Simulation summary

Within r²SCAN, rhombohedral Ho6OsO12 [R-3, No. 148] is found to have an absolute local spin moment on Os with SOC included and 4f moments omitted of 0.86 μ_B and a total spin magnetization (SOC included, 4f moments excluded) of 0.08 μB per formula unit.